formula, space group, case, theory, remark, result, measured
ilmenite-type CuVO3, R-3, -, r2SCAN shifted to the HSE06 gap, -, refractive index for 589 nm light polarised normal to the c axis 3.87; refractive index n_c at 589 nm 4.19, -
BaGeO3, "R-3, rhombohedral", "+1% biaxial strain in the (11-20) plane, other dimensions held", r2SCAN, -, "frequency of the lowest Γ-point optical mode (negative values denote imaginary frequencies) 86.57 cm⁻¹; orientationally averaged electronic relative permittivity ε_r,∞ 3.845; isotropically averaged refractive index n(λ → ∞) 1.961", "unstrained BaGeO3 (hexagonal): refractive index 1.678 (at 589 nm, least principal value)"
CaCdSn, P-62m, -, r2SCAN, -, D(E_F) 0.11 per eV per atom, -
Ca3Ni2Sn3, "C2/m, monoclinic", -, r2SCAN, -, CIE 1976 lightness 75; CIELAB a* 2; b* value 8; chroma C* 8, -
BiAsTe3, P21/m, -, r2SCAN+rVV10, -, mean atomic volume 32.8 Å³/atom, -
Sr2UNpS6, "P21/c, monoclinic", -, r2SCAN+rVV10 shifted to the HSE06 gap, -, computed absorption threshold measured from the band-gap energy 0.09 eV; direct absorption edge (α = 10 μm⁻¹) 2.24 eV; 589 nm absorption coefficient due to k-conserving transitions 0.78 per μm; ideal solar cell efficiency for a 0.5 μm thick absorber with direct absorption only 19.7 %, -
Cs2BiWO4(PO4), "Ibca, orthorhombic", -, r2SCAN, -, d_NN(P–O) 1.54 Å; d_NN(W–O) 1.77 Å; d_NN(Bi–O) 2.39 Å; d_NN(Cs–O) 3.01 Å, -
VPO5, "P4/nmm, tetragonal", -, r2SCAN, -, Voigt–Reuss–Hill shear modulus 43.75 GPa; isotropic Young's modulus in the Voigt–Reuss–Hill (VRH) scheme 108.4 GPa; single-crystal elastic constant C11 259.2 GPa; single-crystal elastic constant C12 93.70 GPa; single-crystal elastic constant C13 30.15 GPa; single-crystal elastic constant C33 42.87 GPa, -
PdF5, C2/c, -, r2SCAN+rVV10, -, elastic stiffness constant C46 0.4 GPa, -
ScInTiZnN, Pmmm, -, PBEsol, -, DOS within ~0.4 eV of E_F 0.646 states/eV per atom; formation energy referenced to the P4/mmm phases of Sc2TiZnN and In2TiZnN -53.91 meV atom⁻¹, -
C16H17N3O4, "P-1, triclinic", -, r2SCAN+rVV10 shifted to the HSE06 gap, -, computed absorption threshold measured from the band-gap energy 0.00 eV; direct absorption edge (α = 10 μm⁻¹) 2.60 eV; 589 nm absorption coefficient due to k-conserving transitions 0.00 per μm; ideal solar cell efficiency for a 0.5 μm thick absorber with direct absorption only 10.5 %, -
Y3Co6Al2, "Im-3m, cubic", -, r2SCAN, -, crystallographic density D_x 6.33 g/cm^3, -
AgAuO2, "P21/c, monoclinic", p-type carriers, r2SCAN with spin–orbit coupling, "The undoped crystal's own electrons and holes change the coefficient by 10 μV/K or more up to 10¹⁹ per cm³ at 900 K, and the second set's often at heavier doping and lower temperature too. Those values, of which some even have their sign reversed, hang on the gap, and on giving electrons and holes the same relaxation time. r2SCAN usually makes a gap too narrow. HSE06 gives these bands a gap of 1.85 eV", thermopower S with 1e+18 carriers/cm³ at 300 K 535 uV/K; thermopower S with 1e+19 carriers/cm³ at 300 K 339 uV/K; thermopower S with 1e+20 carriers/cm³ at 300 K 163 uV/K; thermopower S with 1e+21 carriers/cm³ at 300 K 84 uV/K, -
ScNiRuSn, "F-43m, cubic", -, r2SCAN, -, D(E_F) 0.38 per eV per atom, -
WMo2Ru2, "Fmm2, orthorhombic", -, HSE06, -, computed VBM–CBM gap 0.00 eV, -
HfTeS4, "P2/m, monoclinic", -, r2SCAN+rVV10, -, mean atomic volume 23.7 Å³/atom, -
ZnSnSbAs, "Cc, monoclinic", CB electrons, HSE06 with spin–orbit coupling, -, "max. power factor/τ (Seebeck magnitude ≥ 100 μV/K, T = 300 K) 0.75 ×10¹⁰ W/(m K² s); max. power factor/τ (Seebeck magnitude ≥ 100 μV/K, T = 600 K) 29 ×10¹⁰ W/(m K² s)", -
ScPt5Al, "P4/mmm, tetragonal", -, r2SCAN, -, imaginary part of the interband dielectric function at 0.5 eV 22; imaginary part of the interband dielectric function at 0.75 eV 35; imaginary part of the interband dielectric function at 1 eV 28; imaginary part of the interband dielectric function at 1.25 eV 19; imaginary part of the interband dielectric function at 1.5 eV 27; imaginary part of the interband dielectric function at 2 eV 25, -
Ba6Mg7F26, "Immm, orthorhombic", -, r2SCAN+rVV10, -, crystallographic density D_x 4.72 g/cm^3; ΔE vs. competing phases 0 meV atom⁻¹; energy of cohesion 5.32 eV per atom, -
ZrGe2, Cmcm, -, r2SCAN, -, small-sphere absorption in water over the 400–700 nm range 10 μm²/μm³; small-sphere absorption in water over the 700–1350 nm range 3.6 μm²/μm³, -
Ba3Ga2Pb2, "Immm, orthorhombic", -, r2SCAN, -, bare intraband plasma frequency ħω_p 2.08 eV; minimum unscreened plasma energy over polarizations 0.90 eV; lowest-energy plasmon 9.95 eV; total solar absorptance of an opaque surface 55 %; visible light transmittance of a 10 nm film 26 %; hyperbolic window width 0.19 eV, -
SiTe, R3m, -, HSE06+D3, -, mean atomic volume 23.0 Å³/atom, -
LaNi3AuGa, "P2/m, monoclinic", -, r2SCAN, -, number of 5d electrons per lanthanum atom in filled states 2.3; centroid of the occupied La 5d PDOS (E_F = 0) -3.01 eV; number of 4f electrons per lanthanum atom in filled states 0.2; centroid of the occupied La 4f PDOS (E_F = 0) -2.10 eV; number of 3d electrons per nickel atom in filled states 8.9; centroid of the occupied Ni 3d PDOS (E_F = 0) -1.77 eV, -
K2PdAs2, "Cmcm, orthorhombic", (110) surface, RPBE, "on (110), C next to K, O to As and K", RPBE activation energy for CO2* dissociation 2.06 eV; DFT-RPBE CO2 dissociation barrier starting from the gas-phase molecule 1.52 eV; transition-state energy E_TS for dissociative adsorption of CO2 with the RPBE functional 1.52 eV, -